DFT results

Be2PbS3 [P-3m1]
functional: r2SCAN
density: 5.413 g cm⁻³
mean distance to the closest neighbouring atom: 2.440 angstrom
a-axis length: 3.495 angstrom
cell length c: 9.318 angstrom
average distance from the Be site to its 6 nearest neighbors: 2.378 angstrom